Computed values

Q: What does PBEsol, at 300 K with vibrations give for orthorhombic Li11Sr2N5 (Cmmm, no. 65)?
A: The PBEsol volume at 300 K including vibrational effects is 13.30 Å^3/atom.